First-principles data

Within HISS, the Sr-Mn-Pb compound SrMnPb (No. 129) (remark: not the ground state) is found to have a net moment of 4.89 μB/formula unit.
Mn2Br3Cl (No. 4) was studied in r2SCAN+U+rVV10, where its magnetic moment per formula unit equals 0.00 μB.
FePdAl2 (Fm-3m) was studied in LDA (remark: the magnetic order is undecided), where its total magnetic moment equals 0.00 μB per formula unit.
Within r²SCAN, the Ta-Cu-Be compound Ta6Cu8Be15 (No. 225) is found to have a total magnetic moment per formula unit of 0.00 μB.
FePd2Pt (P4/mmm) was studied in vdW-DF-cx, where its magnetic moment equals 4.26 μB/formula unit.
Sm2MnRu2RhSi4 (C222) was studied in r²SCAN (remark: 4f moments left out; the magnetic order is undecided), where its total spin moment equals 2.56 μB/formula unit.
Within r2SCAN+rVV10, Ra2PbSn2S5 (P-1) is found to have a total magnetization of 0.00 μB per formula unit.
Within r²SCAN, Mg2Zn2InNS4 (No. 29) is found to have a total magnetization of 0.00 μB per formula unit.